{"compound": "Ba2Zn4InSn3", "space_group": "P-4m2", "method": "DFT-r2SCAN", "average volume per atom [Å³/atom]": 25}
{"compound": "Ga4Ru3O12", "space_group": "P21/c", "method": "DFT-r2SCAN", "average volume per atom [Å³/atom]": 10}